When rhombohedral La3Au3Sb2AsH3 [R3] is calculated with PET-MAD-S 1.6 (machine-learned potential), the Voigt–Reuss–Hill shear modulus is 29.09 GPa, the Young's modulus (Voigt–Reuss–Hill average) is 76.70 GPa, the largest normal-mode wavenumber at the simulation cell's Brillouin-zone center is 1195 1/cm, the E_mix (ref. LaAuAsH and LaAuSbH, both P3m1) is 3.814 meV/atom, the ν_VRH is 0.318 and the polycrystalline longitudinal elastic wave velocity v_l is 3.465 km s⁻¹.
When orthorhombic Mg2Rh5B4 [Fmmm] is calculated with PET-OMAD-S (machine-learned potential), the Voigt–Reuss–Hill shear modulus is 69.87 GPa, the Young's modulus (Voigt–Reuss–Hill average) is 183.6 GPa and the ν_VRH is 0.314.
We ran PET-OMAD-S (machine-learned potential) on orthorhombic TaNb3Mo4 [Pmm2] and found that its Voigt–Reuss–Hill shear modulus is 65.16 GPa, its Young's modulus (Voigt–Reuss–Hill average) is 177.2 GPa, its ν_VRH is 0.360, its polycrystalline longitudinal elastic wave velocity v_l is 5.321 km s⁻¹, its isotropic aggregate V_S is 2.490 km s⁻¹ and its Θ_D (elastic) is 326.8 K.
We ran PET-OMAD-S (machine-learned potential) on rhombohedral Sn4Ge3Pb2Si [R3m] and found that its Voigt–Reuss–Hill shear modulus is 17.20 GPa, its Young's modulus (Voigt–Reuss–Hill average) is 45.59 GPa, its second-order elastic constant C11 is 66.78 GPa, its second-order elastic constant C12 is 31.09 GPa, its second-order elastic constant C13 is 29.08 GPa and its second-order elastic constant C33 is 79.76 GPa.